| compound | symmetry | method | spin splitting between the valence band edges [eV] | onset of opposite-spin states above the bottom of the conduction band [eV] |
|---|---|---|---|---|
| Rb2UCl4F2 | C2/m | r2SCAN+U | 1.76 | 0.66 |
| KCaCrBr6 | P-31c | r2SCAN+U+rVV10 | 0.07 | 1.54 |
| K3GdP2 | Ibam | r2SCAN+rVV10 | 0.18 | 0.02 |
| AcCr3(BO3)4 | R32 | r2SCAN+U | 0.20 | 0.20 |
| CeSeBr | P21/c | r2SCAN+rVV10 | 1.15 | 0.68 |
| CrTiVO6 | P42nm | r2SCAN+U | 0.63 | 0.36 |
| Y3CrO6 | R-3 | r2SCAN+U | 1.14 | 0.55 |
| Ra2CeNbO6 | C2/m | r2SCAN+U | 3.05 | 0.06 |
| RbRe2O2F9 | P2/c | r2SCAN+rVV10 | 0.02 | 0.02 |
| TlPbNpBr6 | P-31c | r2SCAN+U | 0.75 | 0.53 |
| CsYbP2O7 | P21/c | r2SCAN | 0.34 | 4.57 |
| Ge2MoF8 | P-1 | r2SCAN+U+rVV10 | 0.68 | 1.06 |
| C16H30NiO6 | P-1 | r2SCAN+rVV10 | 0.16 | 0.02 |
| EuGe3I8 | P3m1 | r2SCAN+rVV10 | 1.89 | 0.00 |